DFT results

| Crystal | Space group | Case | experiment | Theory | Remark | Result |
|---|---|---|---|---|---|---|
| CsRuTeO6 | #74 | - | - | DFT-r2SCAN | - | EFG Vzz (Cs) -1.81 ×10²¹ V/m²; ηQ(Cs) 0.95; magnitude of the Cs quadrupole coupling constant 0.150 MHz; position of the highest-frequency peak in the cesium NQR spectrum 0.029 MHz; EFG Vzz (Ru) -8.13 ×10²¹ V/m²; ηQ(Ru) 0.19 |
| Ca5Cu2Cd | #140 | - | - | DFT-r2SCAN | - | modulus of rigidity (G) 14.6 GPa; elastic modulus 37.8 GPa; negative ratio of transverse to axial strain 0.30; volumetric mass density 3.18 g/cm^3; incompressibility K 30.8 GPa; elastic anisotropy index Aᵁ 0.25 |
| ZrHf2S | #63 | - | - | DFT-PBEsol | - | E_form -0.86 eV atom⁻¹ |
| Mg2Sn3 | #74 | - | - | DFT-r2SCAN | - | ε2^inter(3 eV) 10; ε2^inter(5 eV) 3.2 |
| FrAlTe2 | C2/c | - | - | r2SCAN+rVV10 shifted to the HSE06 gap | - | long-wavelength index of refraction 2.24; electronic dielectric constant 5.04; n at 589 nm 2.38; long-wavelength refractive-index anisotropy 0.127; optical birefringence at 589 nm 0.147; Abbe number (νd) 12 |
| La9Rh2Te7 | #71 | - | - | r2SCAN+rVV10 | - | calculated E_gap 0.00 eV |
| Ca3ZnGa2 | #65 | - | - | DFT-r2SCAN | metallic, and in good metals electrons carry most of the heat | ratio of bulk to shear moduli (K/G) 1.53; longitudinal acoustic velocity 4.52 km/s; shear wave velocity 2.67 km/s; mean acoustic wave velocity 2.96 km/s; T_Debye 304 K; minimum lattice thermal conductivity 0.65 W/(m K) |
| La6CoTe2 | P-62m | - | - | r2SCAN+rVV10 | - | EFG Vzz (Co) 5.47 ×10²¹ V/m²; ηQ(Co) 0.17; magnitude of the Co quadrupole coupling constant 55.6 MHz; position of the highest-frequency peak in the cobalt NQR spectrum 11.9 MHz; EFG Vzz (Te) -7.63 ×10²¹ V/m²; ηQ(Te) 0.08 |
| TaFePd6 | #123 | - | - | DFT-r2SCAN | - | atomic volume 14.8 Å^3/atom |
| Ge7Si25 | #1 | Sb dopant on a Ge site, crystallographic site 1a located at 1.0, 0.99, 0.25 | - | DFT-HSE06 | - | (0/+1) defect level above the top of the valence band 1.04 eV; (0/+1) defect level below the bottom of the conduction band 0.03 eV |
| ErYO2(CN2) | #156 | - | - | DFT-r2SCAN | - | E_form -2.43 eV atom⁻¹ |
| Sc5Si3 | #193 | absolute temperature 300 K | - | DFT-r2SCAN | - | third-order anharmonic force in classically sampled thermal configurations as a percent of the harmonic force 14; four-phonon share of heat-carrying phonon scattering in per cent 9; percent of lattice heat conduction due to interband phonon tunneling 5 |
| NbSnS2Se2 | #187 | at 1 GPa | - | r2SCAN+D3(BJ) | - | volume change -2.421 % |
| platinum sesquisulfide | #166 | - | - | r2SCAN+SOC | The undoped crystal's own electrons and holes change the coefficient by 10 μV/K or more up to 10²¹ per cm³ at 300 K, up to 10²¹ at 600 K and up to 10²¹ at 900 K, and the second set's often at heavier doping and lower temperature too. Those values hang on the overlap, and on giving electrons and holes the same relaxation time. r2SCAN can close a real gap. HSE06 gives these bands no gap | relaxation-time-normalized electrical conductivity of the undoped crystal parallel to the a axis at room temperature 220 ×10¹⁸ per Ω m s; relaxation-time-normalized electrical conductivity of the undoped crystal parallel to the a axis at 600 K 220 ×10¹⁸ per Ω m s; relaxation-time-normalized electrical conductivity of the undoped crystal parallel to the a axis at 900 K 220 ×10¹⁸ per Ω m s |
| Ba3La2Ge2Se4 | #166 | - | - | r2SCAN+rVV10 | - | bulk modulus B0 52 GPa |
| cesium neptunyl(VI) tetrachloride | #139 | - | Cs2NpO2Cl4 (C2/m): formation enthalpy = -2056.1 kJ/mol, or -2.3678 eV/atom (298.15 K) | r2SCAN+rVV10 | - | hull distance 14 meV atom⁻¹; crystal binding energy relative to isolated atoms 4.41 eV atom⁻¹; volumetric mass density 4.22 g/cm^3; formation enthalpy with spin-orbit coupling -2.486 eV atom⁻¹ |